Simulation summary

spinel Ni3O4 / DFT (PBE) / volume of the conventional unit cell 538.3 Å³ / number of atoms in the cell 56
Ag2LiRhH6 (P-3m1, no. 164) / r2SCAN meta-GGA / unit cell volume 120.5 Å³ / number of formula units Z 1 / volume per atom 12.05 Å³
PbO-type FeTe / rev-vdW-DF2 / unit-cell volume 84.64 Å³ / number of formula units Z 2
Ca3S5O (Imm2, no. 44) / HISS / unit cell volume 404.5 Å³ / number of atoms in the cell 18
NbRe2 (P-3m1, no. 164) / DFT (PBEsol) / unit cell volume (3 atoms) 46.33 Å³
Pb2Hg2SeTe3 (Cm) / r2SCAN meta-GGA / unit cell volume 548.8 Å³ / number of formula units Z 2 / volume per atom 34.30 Å³
Y2CuZn4Ga3 (P-4m2) / SevenNet-l3i5 (machine-learned potential) / unit cell volume (10 atoms) 180.8 Å³
Al7As6Sb (R3m, no. 160) / PET-OMAD-S+D3(BJ) (machine-learned potential) / cell volume (hexagonal axes, Z = 3) 966.5 Å³
Lu4O (Pm-3m, no. 221) / MACE-MPA-0 (machine-learned potential) / cell volume V (Z = 1) 113.8 Å³
CuInSn (R-3m, no. 166) / r2SCAN meta-GGA / conventional cell volume (hexagonal axes, 18 atoms) 384.6 Å³ / volume per atom 21.37 Å³
Ag2ZnIn2S5 (C222_1, no. 20) / r2SCAN meta-GGA / unit cell volume (40 atoms) 938.8 Å³
FePdB2 (Amm2, no. 38) / DFT (PBE) / volume of the unit cell 74.85 Å³ / number of formula units Z 2 / volume per atom 9.356 Å³
Ca2Au4GaGe3 (P-4m2) / r2SCAN meta-GGA / conventional cell volume 203.6 Å³ / number of formula units Z 1
L12 FeNi3 (Pm-3m) / MS2 / cell volume (Z = 1) 42.88 Å³
SrZn2Ga (Amm2, no. 38) / r2SCAN meta-GGA / conventional cell volume 348.3 Å³ / number of atoms in the cell 16 / volume per atom 21.77 Å³
YHg2Al2 (I4/mmm, no. 139) / r2SCAN+SOC / unit cell volume 210.6 Å³ / number of formula units Z 2